Calculated properties

crystal  symmetry  method  result
FeB-type titanium monosilicide  Pnma  GGA-PBE  volume of the conventional unit cell (Z = 4) 119.3 Å³; volume per atom 14.91 Å³
LaO2Rb  R-3m  LAK  unit cell volume (hexagonal axes, Z = 3) 242.4 Å³
Al2AuMg4Pt3  C2  PET-OMat-S (machine-learned potential)  volume of the unit cell (Z = 2) 361.1 Å³
Bi2Br2O4Te  Imm2  r2SCAN+rVV10  volume of the unit cell (18 atoms) 330.5 Å³; volume per atom 18.36 Å³
CePt2  Fd-3m  GGA-PBE  conventional cell volume 469.2 Å³; number of atoms in the cell 24
Fe2Ge3Mn  Cmmm  r²SCAN  cell volume 177.6 Å³; number of atoms in the cell 12
CsCl-type RuV  -  HSE  conventional cell volume 26.18 Å³; number of atoms in the cell 2
Al2MgSe4  R-3m  r2SCAN+rVV10  unit cell volume (hexagonal axes, Z = 3) 445.0 Å³
CdGa2Zn  P42/mnm  r²SCAN  unit cell volume 324.3 Å³; number of formula units Z 4; volume per atom 20.27 Å³
ThCr2Si2-type As2LaPd2  -  BEEF-vdW  volume of the unit cell (10 atoms) 202.3 Å³
GaIn5Sb6  C222  GGA-PBEsol  unit cell volume (24 atoms) 806.4 Å³; volume per atom 33.60 Å³
AgGa4Rh6Zn  I4/mmm  PET-OMat-S (machine-learned potential)  unit-cell volume 343.3 Å³; number of atoms in the cell 24
Ge3S2Se  C2/c  rev-vdW-DF2  cell volume (24 atoms) 510.5 Å³
ordered MgGeP1.5As0.5  C2  r²SCAN  unit cell volume 362.7 Å³; number of atoms in the cell 16
ordered GaP0.5Sb0.5  P-4m2  DFT-LDA  unit cell volume (8 atoms) 187.8 Å³; volume per atom 23.48 Å³
Tl3SbO4  P2/c  r2SCAN+rVV10  conventional cell volume 290.4 Å³; number of atoms in the cell 16